{"compound": "L11 PdAg", "space_group": "R-3m", "method": "PBEsol+DMFT", "γel [mJ/(mol K²)]": 1.232}
{"compound": "CoNiRu intermetallic", "space_group": "P3m1", "method": "PBEsol+DMFT", "γel [mJ/(mol K²)]": 23.151}
{"compound": "MgNi5As2", "space_group": "C2/m", "method": "PBEsol+DMFT", "γel [mJ/(mol K²)]": 18.320}
{"compound": "Co2NiCu intermetallic", "space_group": "P2_1/m", "method": "PBEsol+DMFT", "γel [mJ/(mol K²)]": 75.12}